Q: What does r²SCAN give for amorphous Al27.5Y7Si2.3P1.9O61.2 (remark: a learned potential made the glass)?
A: The static dielectric constant ε_0 is 9.889.

Task: estimate the r²SCAN result for amorphous Si–Ca–Al–O–N (17.4 at.% Si, 12.7 at.% Ca, 12.3 at.% Al, 40.9 at.% O and 16.7 at.% N) (remark: a learned potential made the glass).
Answer: static dielectric constant ε_0 10.023

Q: What does r²SCAN give for amorphous Nb20.1La11.8O68.1 (remark: a learned potential made the glass)?
A: The static dielectric constant ε_0 is 23.395.

Q: What does r²SCAN give for amorphous GeSiS (atomic ratio Ge:Si:S = 50:8:42) (remark: a learned potential made the glass)?
A: The static dielectric constant ε_0 is 17.0.

Q: What does r²SCAN give for amorphous SiSbSe (atomic ratio Si:Sb:Se = 27:10:63) (remark: a learned potential made the glass)?
A: The static dielectric constant ε_0 is 7.992.

Task: estimate the r²SCAN result for non-crystalline Si–La–O (31.6 at.% Si, 2 at.% La and 66.3 at.% O) (remark: a learned potential made the glass).
Answer: static dielectric constant ε_0 4.270

Q: What does r²SCAN give for amorphous Hf21.7Al6.5Zr6.2O65.6 (remark: a learned potential made the glass)?
A: The static dielectric constant ε_0 is 20.108.

Task: estimate the r²SCAN result for amorphous Hf20.7Ti12.7O66.7 (remark: a learned potential made the glass).
Answer: static dielectric constant ε_0 21.155

Q: What does r²SCAN give for amorphous Si91Mg9 oxynitride with 14% N (remark: a learned potential made the glass)?
A: The static dielectric constant ε_0 is 4.725.

Task: estimate the r²SCAN result for amorphous In95Zr5 oxide (remark: a learned potential made the glass).
Answer: static dielectric constant ε_0 17.487

Q: What does r²SCAN give for amorphous GeSiTe (atomic ratio Ge:Si:Te = 20:13:67) (remark: a learned potential made the glass)?
A: The static dielectric constant ε_0 is 19.106.

Q: What does r²SCAN give for amorphous Zr14.9Mg8Ta7.6Si4.2O65.3 (remark: a learned potential made the glass)?
A: The static dielectric constant ε_0 is 18.294.